BaLaGa3O7 in Cmm2 was studied in r²SCAN, where its ω_max equals 824 cm⁻¹, its highest LO phonon frequency at Γ equals 824 cm⁻¹, its phonon band center equals 330 cm⁻¹, its first-moment Debye temperature equals 634 K, its largest phonon DOS gap equals 39 cm⁻¹ and its zero-point energy equals 61.4 meV per atom.
Within r²SCAN+rVV10, Sr2MgSbAs in Cmc2_1 is found to have an ω_max of 280 cm⁻¹, a highest LO phonon frequency at Γ of 280 cm⁻¹, a phonon band center of 135 cm⁻¹, a first-moment Debye temperature of 260 K, a largest phonon DOS gap of 18 cm⁻¹ and a zero-point energy of 25.2 meV per atom.
BaSr2Ge3O9 in P-1 was studied in r²SCAN, where its ω_max equals 856 cm⁻¹, its highest LO phonon frequency at Γ equals 853 cm⁻¹, its phonon band center equals 345 cm⁻¹, its first-moment Debye temperature equals 661 K, its largest phonon DOS gap equals 116 cm⁻¹ and its zero-point energy equals 64.1 meV per atom.
double perovskite Ca2ScTaO6 was studied in r²SCAN, where its ω_max equals 812 cm⁻¹, its phonon band center equals 340 cm⁻¹, its first-moment Debye temperature equals 652 K, its largest phonon DOS gap equals 146 cm⁻¹, its zero-point energy equals 63.2 meV per atom and its specific heat capacity at constant volume cV (T = 298 K) equals 0.487 J/g·K.
Sn3O4 (tritin tetroxide) in P2_1/c was studied in r²SCAN+rVV10, where its ω_max equals 723 cm⁻¹, its phonon band center equals 318 cm⁻¹, its first-moment Debye temperature equals 610 K, its largest phonon DOS gap equals 92 cm⁻¹, its zero-point energy equals 59.2 meV per atom and its specific heat capacity at constant volume cV (T = 298 K) equals 0.331 J/g·K.
Within r²SCAN, La3FeGaS7 in P6_3 is found to have an ω_max of 387 cm⁻¹, a highest LO phonon frequency at Γ of 387 cm⁻¹, a phonon band center of 184 cm⁻¹, a first-moment Debye temperature of 354 K, a largest phonon DOS gap of 31 cm⁻¹ and a zero-point energy of 34.3 meV per atom.
Within r²SCAN, Ba2LaSbO6 in R-3 is found to have an ω_max of 721 cm⁻¹, a phonon band center of 276 cm⁻¹, a first-moment Debye temperature of 530 K, a largest phonon DOS gap of 80 cm⁻¹, a zero-point energy of 51.4 meV per atom and a specific heat capacity at constant volume cV (T = 298 K) of 0.329 J/g·K.
Within r²SCAN+U, KAg2FeV2O8 in P-3 is found to have an ω_max of 973 cm⁻¹, a highest LO phonon frequency at Γ of 965 cm⁻¹, a phonon band center of 326 cm⁻¹, a first-moment Debye temperature of 626 K, a largest phonon DOS gap of 268 cm⁻¹ and a zero-point energy of 60.6 meV per atom.
Within r²SCAN+rVV10, Mn2PS6 in P-31m (remark: may be too low, without LO-TO splitting) is found to have an ω_max of 434 cm⁻¹.
Lu2Mn2O7 in Fd-3m was studied in r²SCAN+U, where its ω_max equals 759 cm⁻¹, its phonon band center equals 379 cm⁻¹, its first-moment Debye temperature equals 727 K, its largest phonon DOS gap equals 28 cm⁻¹, its zero-point energy equals 70.5 meV per atom and its specific heat capacity at constant volume cV (T = 298 K) equals 0.356 J/g·K.
Within r²SCAN+rVV10, Si2Te3S in Cm is found to have an ω_max of 528 cm⁻¹ and a highest LO phonon frequency at Γ of 522 cm⁻¹.
Ba3SrO4 in Cmmm was studied in r²SCAN, where its ω_max equals 423 cm⁻¹, its highest LO phonon frequency at Γ equals 423 cm⁻¹, its phonon band center equals 171 cm⁻¹, its first-moment Debye temperature equals 328 K, its largest phonon DOS gap equals 0 cm⁻¹ and its zero-point energy equals 31.8 meV per atom.
Within r²SCAN+U, FePd2F8 in C2/m (remark: has imaginary modes; may be too low, without LO-TO splitting) is found to have an ω_max of 614 cm⁻¹.
AgAuF3 in Pmmn was studied in r²SCAN (remark: has imaginary modes; may be too low, without LO-TO splitting), where its ω_max equals 560 cm⁻¹.
Tl2ZrS3 in P2_1/m was studied in r²SCAN+rVV10, where its ω_max equals 345 cm⁻¹, its highest LO phonon frequency at Γ equals 345 cm⁻¹, its phonon band center equals 149 cm⁻¹, its first-moment Debye temperature equals 287 K, its largest phonon DOS gap equals 0 cm⁻¹ and its zero-point energy equals 27.8 meV per atom.
orthorhombic LuGaO3 was studied in r²SCAN, where its ω_max equals 674 cm⁻¹, its phonon band center equals 342 cm⁻¹, its first-moment Debye temperature equals 656 K, its largest phonon DOS gap equals 15 cm⁻¹, its zero-point energy equals 63.6 meV per atom and its specific heat capacity at constant volume cV (T = 298 K) equals 0.332 J/g·K.
Within r²SCAN+rVV10, brannerite-type MgV2O6 in C2/m is found to have an ω_max of 1092 cm⁻¹, a highest LO phonon frequency at Γ of 1092 cm⁻¹, a phonon band center of 424 cm⁻¹, a first-moment Debye temperature of 814 K, a largest phonon DOS gap of 117 cm⁻¹ and a zero-point energy of 78.9 meV per atom.
Within r²SCAN, Ba3HfRu2O9 in P63/mmc (remark: has imaginary modes; may be too low, without LO-TO splitting) is found to have an ω_max of 791 cm⁻¹.
NbGe2 in P6422 was studied in r²SCAN, where its ω_max equals 272 cm⁻¹, its phonon band center equals 177 cm⁻¹, its first-moment Debye temperature equals 340 K, its largest phonon DOS gap equals 0 cm⁻¹, its zero-point energy equals 33.0 meV per atom and its specific heat capacity at constant volume cV (T = 298 K) equals 0.295 J/g·K.
Within r²SCAN+rVV10, CsNaPH in P3m1 is found to have an ω_max of 2255 cm⁻¹, a highest LO phonon frequency at Γ of 2244 cm⁻¹, a phonon band center of 339 cm⁻¹, a first-moment Debye temperature of 651 K, a largest phonon DOS gap of 1786 cm⁻¹ and a zero-point energy of 63.1 meV per atom.
A15 V3Au in Pm-3n was studied in r²SCAN, where its ω_max equals 284 cm⁻¹, its phonon band center equals 179 cm⁻¹, its first-moment Debye temperature equals 344 K, its largest phonon DOS gap equals 18 cm⁻¹, its zero-point energy equals 33.4 meV per atom and its specific heat capacity at constant volume cV (T = 298 K) equals 0.266 J/g·K.
Within r²SCAN, O3-type sodium chromium disulfide is found to have an ω_max of 362 cm⁻¹, a highest LO phonon frequency at Γ of 358 cm⁻¹, a phonon band center of 226 cm⁻¹, a first-moment Debye temperature of 434 K, a largest phonon DOS gap of 0 cm⁻¹ and a zero-point energy of 42.1 meV per atom.
Within r²SCAN+rVV10, full-Heusler Sr2AuBi is found to have an ω_max of 151 cm⁻¹, a highest LO phonon frequency at Γ of 123 cm⁻¹, a phonon band center of 76 cm⁻¹, a first-moment Debye temperature of 145 K, a largest phonon DOS gap of 0 cm⁻¹ and a zero-point energy of 14.0 meV per atom.
Within r²SCAN, Ti3AlC4 in Pm-3m is found to have an ω_max of 729 cm⁻¹, a phonon band center of 423 cm⁻¹, a first-moment Debye temperature of 811 K, a largest phonon DOS gap of 0 cm⁻¹, a zero-point energy of 78.6 meV per atom and a specific heat capacity at constant volume cV (T = 298 K) of 0.645 J/g·K.